SnF2 (P42/mnm) was studied in DFT-HSE06, where its theoretical lowest direct bandgap equals 3.75 eV, its theoretical energy gap including spin-orbit interaction equals 3.47 eV and its theoretical minimum vertical band gap in the presence of SOC equals 3.58 eV. MoW2N3 (11-20) (P-6m2) (5.7 Å thick film) was studied in r2SCAN+rVV10, where its theoretical energy gap equals 0.00 eV.